SevenNet-l3i5 (machine-learned potential) predicts that V₂PdSi₂ [P4/mbm] has an elastic constant C44 of 119.4 GPa, a Poisson's ratio (Hill average) of 0.331, a longitudinal speed of sound in a polycrystal of 6.580 km/s, a transverse speed of sound in a polycrystal of 3.311 km/s and an elastic Debye temperature of 463.0 K.
MACE-MPA-0 (machine-learned potential) gives ZrNbFe₂Ir₂Ga₂ [P4̄m2] an elastic constant C44 of 92.63 GPa, a Poisson's ratio (Hill average) of 0.367, a longitudinal speed of sound in a polycrystal of 4.700 km/s, a transverse speed of sound in a polycrystal of 2.156 km/s and an elastic Debye temperature of 294.2 K.